Within r²SCAN, a statistically disordered mixed crystal of LaxY1−xPtAl (x = 0.25) in Pnma is found to have an energy of formation of -1.2 eV per atom.
stillwellite-type NdSiBO5 in P31 was studied in r²SCAN, where its energy of formation equals -3.2 eV per atom.
CaLaZn4 in F-43m was studied in PBEsol, where its energy of formation equals -0.3 eV per atom.
Within HSE06+D3, Hg4TeS3 in Pmn21 is found to have an energy of formation of -0.2 eV per atom.
Within r²SCAN+rVV10, monoclinic NbVS4 in Pm is found to have an energy of formation of -1.1 eV per atom.
Within LDA, orthorhombic Mg5Hg3 in Cmmm (remark: doubtful: it includes the strain energy of another functional's geometry) is found to have an energy of formation of -0.4 eV per atom. In experiments on Mg5Hg3 (P63/mcm), the formation enthalpy is -217 kJ/mol (298 K, Knudsen effusion mass spectrometry).
tetragonal Cd5In2S8 in I-4m2 was studied in r²SCAN, where its energy of formation equals -0.8 eV per atom.
Within HSE06, monoclinic Ba2MnO3 in C2/c is found to have an energy of formation of -2.4 eV per atom.
cubic NiCo2Te4 in Fd-3m was studied in r²SCAN, where its energy of formation equals -0.2 eV per atom.
trigonal Pb2BO3Br in P321 was studied in PBEsol, where its energy of formation equals -1.7 eV per atom.
Within r²SCAN+rVV10, monoclinic BiCdO2Br in P21/m is found to have an energy of formation of -1.3 eV per atom.
Within LDA, orthorhombic InGa3Sb4 in Pmm2 is found to have an energy of formation of -0.1 eV per atom.
rhombohedral Pb3Te4 in R-3m was studied in r²SCAN+rVV10, where its energy of formation equals -0.3 eV per atom.
Cu15Zn4In in P4/mmm was studied in r²SCAN, where its energy of formation equals -0.1 eV per atom.
Within PBEsol, BaAl2TiO6 in R-3 (R-3 order with 33% unlike pairs) is found to have an energy of formation of -3.0 eV per atom.
orthorhombic Ra2Sn in Pnma was studied in HSE06, where its energy of formation equals -0.5 eV per atom.
Within PBEsol, tetragonal Ca2Ni in I4/mcm is found to have an energy of formation of 0.0 eV per atom.
triclinic TaVO5 in P-1 was studied in BEEF-vdW, where its energy of formation equals -2.5 eV per atom.
Within HSE06, rhombohedral ScGaCO in R-3m is found to have an energy of formation of -1.5 eV per atom.
Within r²SCAN+rVV10, monoclinic NaSbAt4 in C2/m is found to have an energy of formation of -0.5 eV per atom.
orthorhombic TlAcFe2O6 in Imm2 was studied in r²SCAN+U, where its energy of formation equals -2.0 eV per atom.
A statistically disordered mixed crystal of LaxNd1−xAlO3 (x = 0.476) in Pm-3m was studied in r²SCAN, where its energy of formation equals -3.6 eV per atom.
Within TM, rhombohedral BaLa2Co in R-3m is found to have an energy of formation of 0.1 eV per atom.
orthorhombic La2YBiTe2 in Imm2 was studied in r²SCAN, where its energy of formation equals -1.6 eV per atom.
Within r²SCAN, orthorhombic Pd3Bi2P in Cmc21 is found to have an energy of formation of -0.3 eV per atom.
Within LAK, MgCu3 in Pmmn (remark: doubtful: it includes the strain energy of another functional's geometry) is found to have an energy of formation of 0.0 eV per atom.
monoclinic Li2TeS3 in Cc was studied in PET-OMAD-S (machine-learned potential), where its energy of formation equals -0.7 eV per atom.
Within PBEsol, rhombohedral Ba2PtSe in R-3m is found to have an energy of formation of -1.2 eV per atom.
Within r²SCAN, monoclinic CeAsP4 in P21/m is found to have an energy of formation of -0.6 eV per atom.
Within r²SCANh, Cs2CuVO5 in P21/m is found to have an energy of formation of -1.9 eV per atom.
La3SnC in I4mm was studied in PBEsol, where its energy of formation equals -0.3 eV per atom.
antiperovskite Y3TlC in Pm-3m was studied in r²SCAN, where its energy of formation equals -0.6 eV per atom.